Computed values

Crystal	Symmetry	System	Theory	Remark	Result
In6PSb5	C222	shear strain of +6.75% between the [100] and [010] directions	GAM	-	energy relative to the unstrained cell 13.39 meV/atom; shear stress 1.772 GPa
Ca6Se3TeS2	C2/m	-	MACE-MPA-0 (machine-learned potential)	-	volume 26.5 Å³ per atom
CoNi2Cu	R-3m	-	r²SCAN	-	mean Bader charge (Co) 0.14 e; mean Bader charge (Ni) -0.07 e; mean Bader charge (Cu) 0.01 e
Cu15Mg8Ge8MoTe32	I-4	-	r2SCAN+rVV10	-	magnetic moment 0.00 μB per atom
Y3Co2	Cmmm	-	r²SCAN	-	mean Bader charge (Y) 0.99 e; mean Bader charge (Co) -1.49 e
Mg2InSn3	Cmmm	-	r²SCAN	-	volume 24.6 Å³ per atom
TiPdGe	P-62m	-	SevenNet-0 (machine-learned potential)	-	lowest optical phonon at the zone centre (negative if imaginary) 50.68 cm⁻¹
Ca12Bi4N3S	Im-3m	-	r2SCAN+rVV10	-	mean Bader basin volume (Ca) 14.8 Å³; mean Bader basin volume (Bi) 56.2 Å³; mean Bader basin volume (N) 20.2 Å³; mean Bader basin volume (S) 29.0 Å³
rhombohedral NaNO3 (0001) deposited on cubic Si (111)	-	-	r2SCAN+rVV10 with HSE06 band edges	-	valence offset (film less substrate) -3.24 eV; conduction offset (film less substrate) 0.774 eV
Ba2BiTaS6	C2/m	-	r2SCAN+rVV10	-	electron effective mass 0.24 electron masses
MoFeNiPt	I-4m2	-	r²SCAN	-	magnetic moment 0.61 μB per atom
NaCO2Br	C2/m	-	r²SCAN	-	electron mass (at 12° from the normal to the ab plane) 0.45 m_e; electron mass (at 12° from a) 0.53 m_e; electron mass (along b) 0.59 m_e
Ba2Zn3In2	C2/m	neutral point defect Zn_i, 28-atom cell, chemical potentials of the pure elements	vdW-DF2	doubtful: it includes the strain energy of another functional's geometry	formation energy 0.33 eV
K3NpO2F5	I41/amd	-	r²SCAN	-	formation energy -3.20 eV per atom
4H-silicon carbide	-	Ga_Si-C_i	HSE	at or just beyond a band edge in HSE06	transition level above valence band (+3/+1) -0.06 eV; transition level below conduction band (+3/+1) 3.20 eV
Cs2NaSbCl6 double perovskite	Fm-3m	-	r2SCAN+rVV10	-	electrons per atom (filled shells, Cs 5p) 6.0; band centre from the valence band top (filled shells, Cs 5p) -7.10 eV; electrons per atom (filled shells, Sb 5s) 2.0; band centre from the valence band top (filled shells, Sb 5s) -6.96 eV; electrons per atom (filled shells, Sb 5p) 1.9; electrons per atom (filled shells, Cl 3p) 5.6